r²SCAN run on Pm2PrNa3S6 (space group #12) (remark: 4f levels left out) finished: convex hull distance ΔE_hull = 1 meV atom⁻¹, D_calc = 3.93 g/cm³